1. tungsten monophosphide (WP) (F-43m, No. 216): PW91 cell volume V 160.2 Å³, number of formula units Z 4
2. Cs2P2S6 (Immm, No. 71): r2SCAN+rVV10 cell volume V 588.0 Å³, number of formula units Z 2, volume per atom 29.40 Å³